DFT results

| compound | space group | system | method | mean atomic volume [Å3/atom] |
|---|---|---|---|---|
| hexagonal VMo₃S₈ | P-6m2, No. 187 | +0.75% biaxial strain in the (0001) plane | vdW-DF2 | 20.4 |
| rhombohedral Cu₃Pt₂ | R-3m, No. 166 | +2.4% biaxial strain in the (0001) plane | r²SCAN+D3(BJ) | 13.4 |
| orthorhombic Hg₂ZnMgSeTe₃ | Amm2, No. 38 | - | DFT-HSE06 | 31.5 |
| rhombohedral ZnCdSSe | R3m, No. 160 | - | Stillinger-Weber (force field) | 23.6 |